## Gd2B3C2 (#65)
DFT-r2SCAN results
energy above hull (E_hull): 0.0 meV per atom
crystal binding energy relative to isolated atoms: 6.53 eV atom⁻¹
electronic DOS g(EF): 0.23 per eV per atom
unenhanced Sommerfeld coefficient γ: 3.78 mJ/(mol K²)
D_calc: 7.07 g/cm³

## FeIr3 (Pm-3m), +0.8% uniaxial strain along [001]
PBEsol+DMFT results
γ: 14.844 mJ/(mol K²)

## HfNbSe2Te2 (C2/m)
PBEsol+DMFT results
γ: 8.688 mJ/(mol K²)

## PdNb8Si2Sb4 (#121)
DFT-r2SCAN results
energy above hull (E_hull): 0.0 meV per atom
crystal binding energy relative to isolated atoms: 5.54 eV atom⁻¹
electronic DOS g(EF): 0.52 per eV per atom
unenhanced Sommerfeld coefficient γ: 18.4 mJ/(mol K²)
D_calc: 8.41 g/cm³
formation energy with SOC: -0.533 eV atom⁻¹

## PdRh8 (#139)
DFT-r2SCAN results
energy above hull (E_hull): 35 meV per atom
crystal binding energy relative to isolated atoms: 5.26 eV atom⁻¹
electronic DOS g(EF): 1.40 per eV per atom
unenhanced Sommerfeld coefficient γ: 29.61 mJ/(mol K²)
D_calc: 12.38 g/cm³

## Ir4HfY2Ge3 (#115)
DFT-r2SCAN results
energy above hull (E_hull): 54 meV per atom
crystal binding energy relative to isolated atoms: 6.39 eV atom⁻¹
electronic DOS g(EF): 0.41 per eV per atom
unenhanced Sommerfeld coefficient γ: 9.6 mJ/(mol K²)
D_calc: 12.12 g/cm³
formation energy with SOC: -0.902 eV atom⁻¹

## InMn4GeC2 (#187)
DFT-r2SCAN results
energy above hull (E_hull): 64 meV per atom
crystal binding energy relative to isolated atoms: 4.36 eV atom⁻¹
electronic DOS g(EF): 0.29 per eV per atom
unenhanced Sommerfeld coefficient γ: 5.36 mJ/(mol K²)
D_calc: 7.38 g/cm³

## Nb6MnCu (I4/mmm)
DFT-r2SCAN results
energy above hull (E_hull): 110 meV per atom
crystal binding energy relative to isolated atoms: 5.63 eV atom⁻¹
electronic DOS g(EF): 1.08 per eV per atom
unenhanced Sommerfeld coefficient γ: 20.32 mJ/(mol K²)
D_calc: 8.34 g/cm³

## RuZnY2O6 (#14)
PET-OMat, harmonic, on a structure that the potential relaxed and DFT didn't results
first phononic band gap edge ratio from a machine-learned interatomic potential (upper/lower, 1 when there is no gap): 1.03
MLIP zero-point energy E_ZPE: 58.4 meV per atom
vibrational entropy at 298 K by a learned potential: 211 J/(mol K)

## K3SbSe3 (P213)
r2SCAN+rVV10 results
vibrational entropy at 50 K: 56.7 J/(mol K)
vibrational entropy at 100 K: 135.8 J/(mol K)
vibrational entropy at 200 K: 242.2 J/(mol K)
vibrational entropy at 298 K: 308.7 J/(mol K)
vibrational entropy at 600 K: 429.1 J/(mol K)
vibrational entropy at 1000 K: 517.3 J/(mol K)

## Pd2LaO4 (#88)
DFT-r2SCAN results
energy above hull (E_hull): 0.0 meV per atom
crystal binding energy relative to isolated atoms: 5.12 eV atom⁻¹
electronic DOS g(EF): 0.54 per eV per atom
unenhanced Sommerfeld coefficient γ: 8.96 mJ/(mol K²)
D_calc: 7.61 g/cm³

## Pt4Sc5Si6 (#71)
DFT-r2SCAN results
energy above hull (E_hull): 0.0 meV per atom
crystal binding energy relative to isolated atoms: 5.88 eV atom⁻¹
electronic DOS g(EF): 0.27 per eV per atom
unenhanced Sommerfeld coefficient γ: 9.6 mJ/(mol K²)
D_calc: 7.85 g/cm³
formation energy with SOC: -1.146 eV atom⁻¹

## SnAuLa2 (#38)
DFT-r2SCAN results
energy above hull (E_hull): 40 meV per atom
crystal binding energy relative to isolated atoms: 4.52 eV atom⁻¹
electronic DOS g(EF): 0.80 per eV per atom
unenhanced Sommerfeld coefficient γ: 7.56 mJ/(mol K²)
D_calc: 8.10 g/cm³
formation energy with SOC: -0.899 eV atom⁻¹

## Al3ScSe6 (#177)
a learned potential, quasi-harmonic to first order, at constant pressure, without any electrons' part, on a structure that the potential relaxed and DFT didn't results
constant-pressure heat capacity at 300 K from a machine-learning potential: 227 J/(mol K)

## Nb6InTe3Se5 (#174)
DFT-r2SCAN results
energy above hull (E_hull): 21 meV per atom
crystal binding energy relative to isolated atoms: 4.81 eV atom⁻¹
electronic DOS g(EF): 0.28 per eV per atom
unenhanced Sommerfeld coefficient γ: 9.9 mJ/(mol K²)
D_calc: 7.33 g/cm³
formation energy with SOC: -0.777 eV atom⁻¹

## RuSc2 (#123)
PBEsol+DMFT results
γ: 8.034 mJ/(mol K²)

## Ga4Cu3Ca2 (#69)
DFT-r2SCAN results
energy above hull (E_hull): 124 meV per atom
crystal binding energy relative to isolated atoms: 3.30 eV atom⁻¹
electronic DOS g(EF): 0.44 per eV per atom
unenhanced Sommerfeld coefficient γ: 9.27 mJ/(mol K²)
D_calc: 5.68 g/cm³

## GaPtCe2 (#38)
DFT-r2SCAN results
energy above hull (E_hull): 45 meV per atom
crystal binding energy relative to isolated atoms: 4.98 eV atom⁻¹
electronic DOS g(EF): 1.14 per eV per atom
unenhanced Sommerfeld coefficient γ: 10.76 mJ/(mol K²)
D_calc: 9.09 g/cm³
formation energy with SOC: -0.858 eV atom⁻¹

## VNbGeC (#164)
DFT-r2SCAN results
energy above hull (E_hull): 41 meV per atom
crystal binding energy relative to isolated atoms: 6.18 eV atom⁻¹
electronic DOS g(EF): 0.50 per eV per atom
unenhanced Sommerfeld coefficient γ: 4.72 mJ/(mol K²)
D_calc: 7.25 g/cm³

## SnAuCo (#139)
PBEsol+DMFT results
γ: 9.249 mJ/(mol K²)

## SmSeO3Cl (#62)
DFT-r2SCAN results
vibrational entropy at 50 K: 21.6 J/(mol K)
vibrational entropy at 100 K: 59.4 J/(mol K)
vibrational entropy at 200 K: 120.6 J/(mol K)
vibrational entropy at 298 K: 165.6 J/(mol K)
vibrational entropy at 600 K: 258.0 J/(mol K)
vibrational entropy at 1000 K: 331.2 J/(mol K)

## HgRh2Nb (#69)
PBEsol+DMFT results
γ: 4.500 mJ/(mol K²)

## TiZrSc6O2 (#8)
PBEsol+DMFT results
γ: 34.56 mJ/(mol K²)

## Ba6TeS4 (Cmcm)
r2SCAN+rVV10 results
vibrational entropy at 50 K: 79 J/(mol K)
vibrational entropy at 100 K: 199 J/(mol K)
vibrational entropy at 200 K: 364 J/(mol K)
vibrational entropy at 298 K: 468 J/(mol K)
vibrational entropy at 600 K: 657 J/(mol K)
vibrational entropy at 1000 K: 795 J/(mol K)

## V3WS6Te2 (#156)
PBEsol+DMFT results
γ: 54.01 mJ/(mol K²)

## half-Heusler SnPtZr
PET-OMAD-S (machine-learned potential) results
min. optical phonon freq. at Γ (imag. as negative): 164.8 cm-1
mean coefficient of linear thermal expansion at T = 300 K: 7.412 10⁻⁶/K
mean Gruneisen parameter ⟨γ⟩ (300 K): 1.588
Cp at 300 K: 72.30 J/(mol K)
S at 298.15 K: 107.97 J/(mol K)

## Co2AgCu2 (I4mm)
PBEsol+DMFT results
γ: 71.20 mJ/(mol K²)

## Mo8Zr3Hf (#160)
DFT-r2SCAN results
energy above hull (E_hull): 0.0 meV per atom
crystal binding energy relative to isolated atoms: 5.85 eV atom⁻¹
electronic DOS g(EF): 0.52 per eV per atom
unenhanced Sommerfeld coefficient γ: 14.6 mJ/(mol K²)
D_calc: 9.28 g/cm³
formation energy with SOC: -0.140 eV atom⁻¹

## Fe3Zn22 (C2/m)
DFT-r2SCAN results
energy above hull (E_hull): 11 meV per atom
crystal binding energy relative to isolated atoms: 1.86 eV atom⁻¹
electronic DOS g(EF): 0.26 per eV per atom
unenhanced Sommerfeld coefficient γ: 15.2 mJ/(mol K²)
D_calc: 7.63 g/cm³

## TiAlN2 (P4/mmm)
PET-OMAD-S (machine-learned potential) results
mean coefficient of linear thermal expansion at T = 300 K: 5.521 10⁻⁶/K
mean Gruneisen parameter ⟨γ⟩ (300 K): 1.149
Cp at 300 K: 71.12 J/(mol K)
S at 298.15 K: 52.28 J/(mol K)

## PtHg2Li3O6 (#12)
DFT-r2SCAN results
energy above hull (E_hull): 116 meV per atom
crystal binding energy relative to isolated atoms: 3.41 eV atom⁻¹
electronic DOS g(EF): 0.34 per eV per atom
unenhanced Sommerfeld coefficient γ: 9.6 mJ/(mol K²)
D_calc: 8.54 g/cm³
formation energy with SOC: -1.048 eV atom⁻¹

## IrZr2Ge (#11)
DFT-r2SCAN results
energy above hull (E_hull): 23 meV per atom
crystal binding energy relative to isolated atoms: 6.52 eV atom⁻¹
electronic DOS g(EF): 0.82 per eV per atom
unenhanced Sommerfeld coefficient γ: 7.72 mJ/(mol K²)
D_calc: 9.67 g/cm³
formation energy with SOC: -0.928 eV atom⁻¹